Crystal & Space group & Case & Method & Result \\
\hline
MoAl5 & R-3c & - & HSE & average DOS within approximately ±0.4 eV of the Fermi level 0.222 states/eV per atom; relative energy E_rel (reference: P321 structure) 2.72 meV atom⁻¹ \\
Hg3Ni6V2Ta & Cmmm & on the lattice of TaV2Ni6Zn3 & AM05 & average DOS within approximately ±0.4 eV of the Fermi level 0.686 states/eV per atom \\